## orthorhombic Pd2B(110) grown on spinel ZnAl2S4(111)
r2SCAN+rVV10 results
shortest distance across the interface: 2.37 Å
interface dipole barrier: -0.240 eV

## Sc3Ni6Zn2 [Im-3m]
r2SCAN results
DOS at EF: 0.47 per eV per atom

## Pb2TiO4 [Pnma]
r2SCAN shifted to the HSE06 gap results
photon energy hν at the 1 per micron onset of direct absorption: 3.98 eV
calculated absorption edge offset above Eg: 0.47 eV
photon energy hν at the 10 per micron onset of direct absorption: 4.17 eV
direct absorption coefficient at 589 nm: 0.00 per μm
ideal PCE at 0.5 μm absorber thickness (direct transitions only): 0.0 %

## YWMnSi2 [I-4m2]
r2SCAN results
DOS at EF: 0.55 per eV per atom

## LiSc2NbO6 [R3], +4.5% biaxial strain in the (0001) plane
HSE06 results
a-axis length: 5.509 Å
cell parameter along the c axis: 14.06 Å
volumetric mass density: 3.852 g/cm3
average distance from each atom to its closest neighbor: 2.027 Å
d_min(O–first shell): 1.921 Å
d_max from O to its first coordination shell: 2.269 Å

## Sr4TlV3O12 [I4/mmm]
PBE+U results
net magnetization: 0.10 μ_B/atom

## AgAlSnS4 [Imma]
r2SCAN shifted to the HSE06 gap results
calculated absorption edge offset above Eg: 0.09 eV
photon energy hν at the 10 per micron onset of direct absorption: 3.57 eV
direct absorption coefficient at 589 nm: 3.8 per μm
ideal PCE at 0.5 μm absorber thickness (direct transitions only): 28.9 %

## alpha-SrSiO3 [C2/c], (10-1) surface
r2SCAN+rVV10 results
surface ionization potential (semilocal DFT): 7.24 eV
surface electron affinity Eea calculated with a semilocal XC functional: 1.99 eV

## Cs2TiCl6 [Fm-3m], electrons
HSE06 with spin–orbit coupling results
maximum power factor divided by relaxation time at 300 K: 14 ×10¹⁰ W/(m K² s)
maximum power factor divided by relaxation time at 600 K: 15 ×10¹⁰ W/(m K² s)
maximum power factor divided by relaxation time at 900 K: 13 ×10¹⁰ W/(m K² s)

## CuGeO3 [R-3]
r2SCAN results
electron effective mass: 8.20 m₀

## InSn [P4/mmm], +1% uniaxial strain along [100]
r2SCAN+SOC results
remark: doubtful: the k-mesh, or the interpolation on it, may be too coarse
strain energy: 0.663 meV per atom
axial stress under uniaxial loading (tensile positive): 0.715 GPa

## hexagonal Ga2S3 [P6_1], zinc substitutional on gallium, site 6a at 0.01 0.33 0
r2SCAN with HSE06 band edges results
remark: further charges may be stable
0–0 transition energy for electron capture starting from charge state 0: 2.13 eV
Franck-Condon shift dFC for capture of an electron by a center of charge 0: 0.42 eV
mean phonon energy of the q → q − 1 electron-capture transition with q = 0: 33 meV
lower bound on the electron–phonon coupling strength (Huang–Rhys S) for electron capture at defect charge 0: 12.5
classical energy barrier to non-radiative electron capture by the defect in charge state 0: 1.77 eV
luminescence peak if a centre of charge 0 captures an electron radiatively: 1.72 eV

## Si7C [I-42m], at 7.5 GPa
sX-LDA results
calculated smallest direct gap: 0.565 eV

## MgPd2In [Cmcm]
r2SCAN results
λ_dip (reflectance): 410 nm
reflectance at the dip: 33 %

## Sr3Pd2Ga4 [C2/m]
r2SCAN results
mean Bader atomic volume of strontium: 20.1 Å^3
mean Bader atomic volume of palladium: 29.6 Å^3
mean Bader atomic volume of gallium: 26.0 Å^3

## Cs2Pd(N3)4 [P2_1/c]
r2SCAN results
mean Bader atomic volume of cesium: 37.9 Å^3
mean Bader atomic volume of palladium: 20.9 Å^3
mean Bader atomic volume of nitrogen: 15.0 Å^3

## Y4AsTe2Se [P2/m]
r2SCAN+rVV10 results
DOS at EF: 0.37 per eV per atom

## YZrRuIr [P4mm]
r2SCAN results
ε2^inter(3 eV): 14
ε2^inter(5 eV): 11

## Ba2Rh3InSn4 [P-4m2]
r2SCAN results
C_abs/V of a small sphere in water (400–700 nm): 26 μm²/μm³
C_abs/V of a small sphere in water (700–1350 nm): 7.0 μm²/μm³

## ordered Mg0.75Zn0.25Se [Pmn2_1]
TASK results
calculated Eg^dir − Eg (TASK): 0.00 eV

## Ti17Al12 [I-43m]
r2SCAN results
Ti-3d N(EF) per eV per Ti atom: 0.63
Al-3p N(EF) per eV per Al atom: 0.16

## LiRh(SO4)2 [C2/m]
r2SCAN shifted to the HSE06 gap results
refractive index n (λ → ∞): 1.85
electronic contribution to the dielectric constant: 3.41
index of refraction at 589 nm: 1.89
Δn (long-wavelength limit): 0.044
589 nm birefringence: 0.055
Vd: 28

## ordered Si0.5Ge0.5O2 [P1]
HSE06 results
lowest Γ-point phonon frequency excluding acoustic modes (imaginary reported as negative): 58.52 1/cm

## V7P4 [C2/m]
r2SCAN results
V-3d N(EF) per eV per V atom: 1.04
P-3p N(EF) per eV per P atom: 0.067

## PbMgNpO6 [P-31c]
r2SCAN results
occupation n_5f per Np atom: 3.6
band center ε_5f − E_VBM of occupied Np states: -1.65 eV
occupation n_2p per O atom: 4.7
band center ε_2p − E_VBM of occupied O states: -2.56 eV

## MgPdZn6 [C2/m]
r2SCAN results
magnitude of e²qQ/h at the Pd site: 57.5 MHz
position of the highest-frequency peak in the palladium NQR spectrum: 17.0 MHz

## LiNiN [P-6m2], double counting: fixed, bands: r2scan, kelvin: 600
r2SCAN+DMFT at 600 K with a fixed double counting results
magnetic-ion character at the poorer band edge in DMFT, set to 0 if gapless or if a wide band determines the gap: 0.00 %

## C4H8N3O3P [P21]
r2SCAN+rVV10 results
energy separation between the two highest valence bands: 0.00 eV

## HfGe [Pnma]
vdW-DF3-opt1 results
remark: doubtful: it includes the strain energy of another functional's geometry
E_f: -0.70 eV per atom

## L12 CrPt3 [Pm-3m]
PBEsol+DMFT results
largest long-lived d-shell local moment in the paramagnetic state: 3.532 μB
maximum instantaneous local moment of a d shell: 3.772 μB

## MgGeO3 [Pbca], self-trapped electron polaron
r2SCAN results
remark: no self-trapped carrier was found
stabilisation energy of the self-trapped state: 0.00 eV

## Fe2Ge3O8 [C2/m]
r2SCAN+U results
rms displacement of O along the a axis at 298 K: 0.075 Å
rms displacement of O along the b axis at 298 K: 0.068 Å
rms thermal displacement of O atoms parallel to c at 298 K: 0.069 Å